Calculated properties

Crystal	Space group	Functional	Result
In5As3Se3	Pmm2	r²SCAN	unit cell volume (11 atoms) 326.3 Å³; volume per atom 29.66 Å³
Ga3In2As4Sb	Cm	r2SCAN+rVV10	volume of the conventional unit cell 515.6 Å³; number of atoms in the cell 20
rutile-type CaBr2	P42/mnm	r²SCAN	volume of the conventional unit cell (Z = 2) 202.7 Å³
Hg3Te2I2	I213	r2SCAN+rVV10	unit-cell volume (Z = 4) 1001 Å³